DFT results

crystal, space group, theory, result
tetragonal FeNiO6Te, "P4_2nm, No. 102", r2SCAN+U, mean phonon frequency 383 cm-1; Debye temperature of the mean phonon frequency 735 K; widest phonon gap 40 cm-1; zero point energy 71.2 meV/atom; isochoric specific heat at 298 K 0.494 J/(g K)
tetragonal DyMgSn, "I4/mmm, No. 139", DFT-r2SCAN, mean phonon frequency (Dy) 96 cm-1; mean phonon frequency (Mg) 206 cm-1; mean phonon frequency (Sn) 116 cm-1